Computed values

NbPd₆Ga (No. 123) by r²SCAN => average volume per atom 15.0 Å^3/atom
V₂W (No. 12) by SevenNet-l3i5 (machine-learned potential) => E_f -0.10 eV atom⁻¹
FrBaNbS₄ (No. 11) by r2SCAN+rVV10 shifted to the HSE06 gap => n(0) 2.20, optical dielectric constant 4.84, n(589 nm) 2.33, optical birefringence (λ → ∞) 0.086, birefringence (λ = 589 nm) 0.113, constringence 12
ReY/a-ZrO₂ by r2SCAN with HSE06 band edges (remark: a learned potential made the glass; doubtful) => p-type Schottky barrier height 4.382 eV
Ca3(BH4)3(BO3) (Cmc21), holes by r2SCAN+SOC => S at carrier concentration 1e+18 cm⁻³ and T = 600 K 713 μV/K, S at carrier concentration 1e+19 cm⁻³ and T = 600 K 515 μV/K, S at carrier concentration 1e+20 cm⁻³ and T = 600 K 318 μV/K, S at carrier concentration 1e+21 cm⁻³ and T = 600 K 128 μV/K
NbPd7 (I4/mmm) by r²SCAN => resistivity–mean free path product along the worst axis 17.6 ×10⁻¹⁶ Ω m²
cubic scandia, O-site vacancy (V_O) by PBE0 (remark: at or just beyond a band edge in HSE06) => (-/2-) double acceptor level above the valence band 6.13 eV, (-/2-) double acceptor level below the conduction band 0.33 eV
YSc₂InN (No. 123) by GGA-PBEsol => D(E) averaged from about 0.2 eV below to about 0.2 eV above EF 0.457 states/eV per atom, shear modulus (VRH average) 79.76 GPa, Young's modulus E in the Hill approximation 191.5 GPa, stiffness matrix element C11 208.7 GPa, stiffness matrix element C12 67.47 GPa, stiffness matrix element C13 44.00 GPa
MgHgS₂ (No. 115) by r²SCAN => optical dielectric constant 5.64, ionic dielectric constant 6.58, refr. index 2.37, birefringence 0.077, reflectance in the transparent region below the gap 0.166, optical polarizability 14.1 Å³ per formula unit
Mg₂CdZn₃Te₆ (No. 156) by PET-OMat-S (machine-learned potential) => bulk modulus B 38 GPa
zinc metasilicate (No. 72), +1% uniaxial strain along [001] by r²SCAN => a 9.348 angstrom, unit-cell edge length b 10.77 angstrom, unit-cell edge length c 5.530 angstrom, calculated density 3.374 g cm⁻³, mean nearest-neighbour (NN) spacing 1.685 angstrom, shortest bond length from Si to its first coordination sphere 1.618 angstrom; vs observed: unstrained ZnSiO3 (amorphous): density = 3.86 g/cm³ (glass)
lanthanum oxyiodide (No. 129) by r2SCAN+rVV10 => frequency of the highest phonon mode 523 cm^-1, frequency of the uppermost LO branch as q → 0 523 cm^-1, average phonon frequency 193 cm^-1, Debye temperature θD from the average phonon frequency 370 K, maximum phonon gap 69 cm^-1, zero-point energy 35.9 meV atom⁻¹
tetragonal rutile tin dioxide, F–In defect pair (F_O–In_Sn) by r²SCAN => pair binding energy (energy released on pairing) for (F_O-In_Sn)[0] from F_O[+] + In_Sn[-] 0.73 eV
Er₂NiAs₂ (No. 194) by HSE06 => S (undoped, 300 K) -10 μV/K, S (undoped, 600 K) -20 μV/K, S (undoped, 900 K) -26 μV/K
lead fluoroiodide (No. 129) by HSE06 => calculated direct gap Eg^dir 2.63 eV, calculated energy gap including spin-orbit interaction 2.23 eV, calculated smallest direct gap including spin–orbit coupling (SOC) 2.23 eV
gold(III) chloride (No. 14), +0.75% biaxial strain in the (001) plane by GW (G₀W₀@r2SCAN) => onset of the high-absorption region (α ≥ 10/μm) 3.530 eV, reflectance (589 nm) 13.67 %, n(589 nm) 2.173, 589 nm extinction coefficient 0.000, n(193 nm) 1.529, 193 nm extinction coefficient 1.240